DFT results

Compound; Symmetry; Case; Theory; Remark; Result
ZrFeAl₂; P2₁/m; -; r2SCAN meta-GGA; -; largest spin moment within a sphere 2.26 μB
Mo(110) on ZnAl2O4(001) (spinel structure); -; -; r²SCAN+rVV10; -; spacing 2.16 Å
FeAuSb4; P2/m; -; GGA-PBEsol; -; calculated band gap 0.00 eV
TlPuO₃(SeO₃); P1; -; r²SCAN shifted to the HSE06 gap; -; "refractive index at long wavelengths 2.07; electronic permittivity 4.27; refractive index at 589 nm 2.23; birefringence at long wavelengths 0.359; birefringence at 589 nm 0.539; onset of direct absorption at 1 per μm 2.53 eV"
Ba₃Sc₂MoO₉; P-3m1; free carriers (electrons); HSE06 with spin–orbit coupling; -; "highest power factor over relaxation time (300 K) 29 ×10¹⁰ W/(m K² s); highest power factor over relaxation time (600 K) 45 ×10¹⁰ W/(m K² s); highest power factor over relaxation time (900 K) 50 ×10¹⁰ W/(m K² s)"
MgZnHfTiN4; P2/m; +1.2% biaxial strain in the (001) plane; GGA-PBEsol; doubtful; "mean electronic relative permittivity 10.96; long-wavelength refractive index (mean over directions) 3.311"
CaIrF₆; R-3; -; r²SCAN shifted to the HSE06 gap; -; "refractive index at 589 nm (across c) 1.66; refractive index at 589 nm (along c) 1.81"
MnPF; P-1; -; r2SCAN meta-GGA; -; "vibrational free energy (50 K) 43 meV/atom; vibrational free energy (100 K) 40 meV/atom; vibrational free energy (200 K) 27 meV/atom; vibrational free energy (298 K) 3 meV/atom; vibrational free energy (600 K) -109 meV/atom; vibrational free energy (1000 K) -316 meV/atom"
BaMnAsF; P4/nmm; -; HSE06 hybrid DFT; -; calculated band gap 1.87 eV
P-4m2 CdZnTe2(112) [zincblende (110)] on I-42d CuAlTe2(110); -; -; r²SCAN+rVV10; not checked against measurements; "valence offset (film less substrate) -0.38 eV; conduction offset (film less substrate) -0.83 eV"
In₄Ti₃Br₁₂; Cm; -; r²SCAN+U+rVV10; -; "energy above hull 3 meV/atom; density 4.45 g/cm³"
triclinic La₂W₂O₉; -; free carriers (electrons); r²SCAN with spin–orbit coupling; The electrons are so heavy that they may hop rather than move in bands, which the calculation assumes; "highest power factor over relaxation time (300 K) 5.2 ×10¹⁰ W/(m K² s); highest power factor over relaxation time (600 K) 4.5 ×10¹⁰ W/(m K² s); highest power factor over relaxation time (900 K) 3.8 ×10¹⁰ W/(m K² s)"
SrVO₂(PO₄); P2₁/c; -; r2SCAN meta-GGA; -; "rms displacement at 298 K (P, a) 0.090 Å; rms displacement at 298 K (P, b) 0.071 Å; rms displacement at 298 K (P, c) 0.071 Å; rms displacement at 298 K (O, a) 0.108 Å; rms displacement at 298 K (O, b) 0.092 Å; rms displacement at 298 K (O, c) 0.098 Å"
RbCu₂SnCl₈; P-1; -; r²SCAN+U+rVV10; -; "nearest neighbours (Cu–Cl) 2.22 Å; nearest neighbours (Sn–Cl) 2.39 Å; nearest neighbours (Rb–Cl) 3.26 Å"
Ag2CdSnSe4; Pc; -; strained cells' levels (r²SCAN, without spin-orbit coupling); -; holes' deformation potential 2.7 eV
FeCoGaSi; F-43m; neutral Ga-on-Fe antisite, 32-atom cell; r²SCAN+rVV10; doubtful; "density of states within about 0.4 eV of the Fermi level 0.398 states/eV per atom; spin polarisation near the Fermi level 41.90 %; net spin moment of the cell 5.466 μB; largest spin moment on one atom 1.333 μB"
Ni6AuZn5; P2/m; -; GGA-PBEsol; -; "density of states within about 0.4 eV of the Fermi level 0.464 states/eV per atom; shear modulus (Hill average) 62.32 GPa; Young's modulus (Hill average) 167.3 GPa; Poisson's ratio (Hill average) 0.343; longitudinal speed of sound in a polycrystal 5.053 km/s; transverse speed of sound in a polycrystal 2.472 km/s"
CdIn₄Sb₄Se; R3m; -; r2SCAN meta-GGA; -; lowest optical phonon at the zone centre (negative if imaginary) 24.93 cm⁻¹
Ba₃ZrV₂O₉; C2; -; r²SCAN+U; -; magnetic moment 0.00 μB/atom
PtBi₃; Im-3; -; r²SCAN+rVV10; -; "field gradient Vzz (Bi) -13.8 ×10²¹ V/m²; field gradient's asymmetry (Bi) 0.78; quadrupole coupling size (Bi) 141 MHz; highest NQR line (Bi) 22.3 MHz"
Rb₂FeSe₂O₆; R-3m; In atom occupying a Fe lattice site, 1 out of 4; PBEsol+DMFT; -; "largest lasting moment of a d shell in the paramagnet 3.901 μB; largest instantaneous moment of a d shell 3.917 μB"
HfRh₄Ga₃; P4/mmm; -; r2SCAN meta-GGA; -; mean interband ε2 from 800 to 2500 nm 21
NaLiY₂F₈; Cmcm; -; r2SCAN meta-GGA; -; "energy above hull 15 meV/atom; cohesive energy 5.51 eV/atom; density 3.94 g/cm³"
TbMoB₄; Pbam; -; r2SCAN meta-GGA; -; "shear modulus 201 GPa; Young's modulus 464 GPa; Poisson ratio 0.15; density 7.76 g/cm³; hydrostatic bulk modulus 222 GPa; universal anisotropy index 0.06"
Rb₂LaDySe₄; P2/m; -; r²SCAN+rVV10 shifted to the HSE06 gap; 4f levels left out; "onset of direct absorption at 1 per μm 3.22 eV; calculated onset above band gap 0.42 eV; onset of direct absorption at 10 per μm 3.45 eV; direct absorption at 589 nm 0.00 per μm; efficiency of an ideal solar cell 0.5 μm thick by direct absorption 2.4 %"
NdTeCl; P4/nmm; -; r²SCAN with spin–orbit coupling; The undoped crystal's own electrons and holes change the coefficient by 10 μV/K or more up to 10¹⁸ per cm³ at 600 K and up to 10¹⁹ at 900 K, and the second set's often at heavier doping and lower temperature too. Those values hang on the gap, and on giving electrons and holes the same relaxation time. r2SCAN usually makes a gap too narrow. In the DFT code and without spin-orbit coupling, HSE06 gives these bands a gap of 1.00 eV; "undoped conductivity over relaxation time (300 K) 0.00027 ×10¹⁸ per Ω m s; undoped conductivity over relaxation time (600 K) 0.050 ×10¹⁸ per Ω m s; undoped conductivity over relaxation time (900 K) 0.36 ×10¹⁸ per Ω m s"
Mn₂Al₉; P2₁/c; -; r2SCAN meta-GGA; -; "log moment slope with log volume 4.07; hydrostatic bulk modulus 73.2 GPa"
La₆BiSb₅; C2/m; -; r²SCAN+rVV10; -; "shear modulus 32.8 GPa; Young's modulus 82.5 GPa; Poisson ratio 0.26; density 6.51 g/cm³; hydrostatic bulk modulus 56.5 GPa; universal anisotropy index 1.5"
CdZn₂S₃; Cc; (010) surface plane, CdZnS-terminated, with S beneath, from the bulk band edges; r2SCAN meta-GGA; -; surface electron affinity 4.05 eV
CuZn2GaS4; I-42m; (101) surface, ending in half a plane of Cu over S, from the bulk band edges; HSE06 hybrid DFT; -; surface ionization energy 6.17 eV
In₂Ga₂BAs₅; I-4m2; -; SCAN0; -; "calculated widest gap near the Fermi level 1.410 eV; calculated gap between filled and empty levels 1.410 eV"
Sr2InTaO6; P21/c; at 300 K; r2SCAN meta-GGA; -; "frequency below which heat is carried (50%) 66 cm-1; frequency below which heat is carried (90%) 246 cm-1"